bcc aluminum
functional: PBEsol
cell volume: 33.13 Å³
number of atoms in the cell: 2
volume per atom: 16.57 Å³

niobium phosphide (space group I4<sub>1</sub>md)
functional: LDA
cell volume: 123.0 Å³
number of atoms in the cell: 8

antiperovskite La<sub>3</sub>InO (space group Pm-3m)
functional: HSE06
cell volume: 130.9 Å³
number of atoms in the cell: 5

CsCl-type ruthenium monosilicide
functional: PBEsol
cell volume: 24.66 Å³
number of atoms in the cell: 2

Tl7InS4 (space group P3m1)
functional: r²SCAN
cell volume (Z = 1): 370.0 Å³

Mg<sub>4</sub>CdNiO<sub>6</sub> (space group P2/m)
functional: PET-OMat-S (machine-learned potential)
cell volume (12 atoms): 123.5 Å³
volume per atom: 10.30 Å³

MgFeAlSbTe3 (space group Pc)
functional: r²SCAN
cell volume: 430.1 Å³
number of atoms in the cell: 14

NaInBi<sub>2</sub> (space group P4/mmm)
functional: r²SCAN
cell volume: 115.6 Å³
number of formula units Z: 1